With r²SCAN, we obtain for Au<sub>3</sub>AgSc (Cm) an Im ε<sub>inter</sub> at ħω = 0.5 eV of 17, an Im ε<sub>inter</sub> at ħω = 0.75 eV of 10, an Im ε<sub>inter</sub> at ħω = 1 eV of 14, an Im ε<sub>inter</sub> at ħω = 1.25 eV of 27, an Im ε<sub>inter</sub> at ħω = 1.5 eV of 42 and an Im ε<sub>inter</sub> at ħω = 2 eV of 23.
Calculations on Sc3Rh2In3 (P-62m) with r²SCAN yield an Im ε<sub>inter</sub> at ħω = 0.5 eV of 103, an Im ε<sub>inter</sub> at ħω = 0.75 eV of 67, an Im ε<sub>inter</sub> at ħω = 1 eV of 39, an Im ε<sub>inter</sub> at ħω = 1.25 eV of 28, an Im ε<sub>inter</sub> at ħω = 1.5 eV of 20 and an Im ε<sub>inter</sub> at ħω = 2 eV of 14.
With r2SCAN+rVV10, we obtain for Hg<sub>2</sub>GePo<sub>4</sub> (I-4) an Im ε<sub>inter</sub> at ħω = 0.5 eV of 4.0, an Im ε<sub>inter</sub> at ħω = 0.75 eV of 4.4, an Im ε<sub>inter</sub> at ħω = 1 eV of 7.7, an Im ε<sub>inter</sub> at ħω = 1.25 eV of 18, an Im ε<sub>inter</sub> at ħω = 1.5 eV of 19 and an Im ε<sub>inter</sub> at ħω = 2 eV of 17.
Calculations on Mg<sub>23</sub>Y<sub>6</sub>Si (Fm-3m) with r²SCAN yield an Im ε<sub>inter</sub> at ħω = 0.5 eV of 103, an Im ε<sub>inter</sub> at ħω = 0.75 eV of 85, an Im ε<sub>inter</sub> at ħω = 1 eV of 58, an Im ε<sub>inter</sub> at ħω = 1.25 eV of 41, an Im ε<sub>inter</sub> at ħω = 1.5 eV of 21 and an Im ε<sub>inter</sub> at ħω = 2 eV of 22.
With r²SCAN, we obtain for ZnPt<sub>3</sub>B (R-3m) an Im ε<sub>inter</sub> at ħω = 0.5 eV of 66, an Im ε<sub>inter</sub> at ħω = 0.75 eV of 62, an Im ε<sub>inter</sub> at ħω = 1 eV of 32, an Im ε<sub>inter</sub> at ħω = 1.25 eV of 26, an Im ε<sub>inter</sub> at ħω = 1.5 eV of 26 and an Im ε<sub>inter</sub> at ħω = 2 eV of 24.
Calculations on Zn<sub>9</sub>Pt<sub>4</sub>Ba (I4/mcm) with r²SCAN yield an Im ε<sub>inter</sub> at ħω = 0.5 eV of 126, an Im ε<sub>inter</sub> at ħω = 0.75 eV of 58, an Im ε<sub>inter</sub> at ħω = 1 eV of 39, an Im ε<sub>inter</sub> at ħω = 1.25 eV of 29, an Im ε<sub>inter</sub> at ħω = 1.5 eV of 19 and an Im ε<sub>inter</sub> at ħω = 2 eV of 13.
With r²SCAN, we obtain for GaNi<sub>9</sub>Si<sub>2</sub> (P4/mmm) an Im ε<sub>inter</sub> at ħω = 0.5 eV of 25, an Im ε<sub>inter</sub> at ħω = 0.75 eV of 57, an Im ε<sub>inter</sub> at ħω = 1 eV of 81, an Im ε<sub>inter</sub> at ħω = 1.25 eV of 73, an Im ε<sub>inter</sub> at ħω = 1.5 eV of 52 and an Im ε<sub>inter</sub> at ħω = 2 eV of 27.
With r²SCAN, we obtain for Ag<sub>2</sub>CuMg<sub>5</sub> (Pbam) an Im ε<sub>inter</sub> at ħω = 0.5 eV of 76, an Im ε<sub>inter</sub> at ħω = 0.75 eV of 48, an Im ε<sub>inter</sub> at ħω = 1 eV of 46, an Im ε<sub>inter</sub> at ħω = 1.25 eV of 37, an Im ε<sub>inter</sub> at ħω = 1.5 eV of 31 and an Im ε<sub>inter</sub> at ħω = 2 eV of 13.
With r²SCAN, we obtain for Mo<sub>6</sub>V<sub>3</sub>Nb<sub>2</sub> (C2/m) an Im ε<sub>inter</sub> at ħω = 0.5 eV of 104, an Im ε<sub>inter</sub> at ħω = 0.75 eV of 61, an Im ε<sub>inter</sub> at ħω = 1 eV of 44, an Im ε<sub>inter</sub> at ħω = 1.25 eV of 38, an Im ε<sub>inter</sub> at ħω = 1.5 eV of 32 and an Im ε<sub>inter</sub> at ħω = 2 eV of 28.
Calculations on InPdBaGe<sub>2</sub> (I4mm) with r²SCAN yield an Im ε<sub>inter</sub> at ħω = 3 eV of 9.9 and an Im ε<sub>inter</sub> at ħω = 5 eV of 6.4.
Calculations on IrNi<sub>2</sub>Sc (P4/mmm) with r²SCAN yield an Im ε<sub>inter</sub> at ħω = 3 eV of 21 and an Im ε<sub>inter</sub> at ħω = 5 eV of 8.5.
With r2SCAN+rVV10, we obtain for Sb<sub>4</sub>As<sub>3</sub> (R-3m) an Im ε<sub>inter</sub> at ħω = 0.5 eV of 58, an Im ε<sub>inter</sub> at ħω = 0.75 eV of 51, an Im ε<sub>inter</sub> at ħω = 1 eV of 49, an Im ε<sub>inter</sub> at ħω = 1.25 eV of 47, an Im ε<sub>inter</sub> at ħω = 1.5 eV of 42 and an Im ε<sub>inter</sub> at ħω = 2 eV of 37.